Calculated properties

compound  space group  system  functional  remark  result
monoclinic NbPd8Pt2Ta  C2/m, monoclinic  -  r2SCAN-L  -  calculated band gap 0.0 eV
Hf3GaPb2B3  P321  (0001) surface  r2SCAN  -  adsorption energy of whole H2O in r2SCAN -0.47 eV
orthorhombic Cm2PN4  Pnma, orthorhombic  -  r2SCAN  -  states at the Fermi level 0.31 per eV per atom
rhombohedral Mo2O8PbTl2  R-3m, rhombohedral  -  r2SCAN+rVV10  -  formation energy -1.8 eV per atom
tetragonal ordered Mg0.5Cd0.5S  P-4m2, tetragonal  -  r2SCAN+rVV10  -  magnetic moment 0.0 μB per atom
La6Sn2Ge  Amm2  -  r2SCAN  -  Curie Weiss temperature 41 K
orthorhombic O7Ti2Zn3  Cmc21, orthorhombic  -  HSE06  -  formation energy -2.3 eV per atom
tetragonal ordered Sn0.875Si0.125  P-4m2, tetragonal  -  TM  -  formation energy 0.1 eV per atom
BaSr2Ca3  P4/mmm  -  r2SCAN  -  cohesive energy 1.94 eV/atom; density 2.34 g/cm³
hexagonal silver(I) fluoride  P63/mmc, hexagonal  electrons as charge carriers  r2SCAN + spin-orbit coupling  The undoped crystal's own electrons and holes change the coefficient by 10 μV/K or more up to 10¹⁹ per cm³ at 300 K, up to 10¹⁹ at 600 K and up to 10²⁰ at 900 K, and the second set's often at heavier doping and lower temperature too. Those values hang on the gap, and on giving electrons and holes the same relaxation time. r2SCAN usually makes a gap too narrow. HSE06 gives these bands a gap of 1.43 eV  highest power factor over relaxation time (with a coefficient of at least 100 microvolt per K, 600 K) 6.9 ×10¹⁰ W/(m K² s); highest power factor over relaxation time (with a coefficient of at least 100 microvolt per K, 900 K) 11 ×10¹⁰ W/(m K² s)
orthorhombic LiNOTi  Pmmn, orthorhombic  -  RPA@r2SCAN  doubtful: it includes the strain energy of another functional's geometry  formation energy -2.1 eV per atom
KTaO3  Pm-3m  -  r2SCAN  -  cohesive energy with spin-orbit coupling 6.30 eV/atom